Computed values

r2SCAN+rVV10 shifted to the HSE06 gap run on C4H10Cl2FeN2 [C2/c] finished: refractive index at 589 nm (at 17° from a) = 1.62, refractive index at 589 nm (along b) = 1.63, refractive index at 589 nm (at 16° from c) = 1.66